DFT results

Compound & Symmetry & System & Functional & Remark & Result \\
\hline
ScSiTe3 & #162 & H interstitial, in the growth that favours it most & r²SCAN+rVV10 with HSE06 band edges & - & formation energy at the VBM for charge state +1 0.97 eV; formation energy at the VBM for charge state -1 2.33 eV \\
MgHf2O5 & #63 & Hf self-interstitial, in the growth that favours it most & r²SCAN with HSE06 band edges & further charges may be stable & formation energy at the VBM for charge state +2 -6.01 eV; formation energy at the VBM for charge state +1 -1.13 eV \\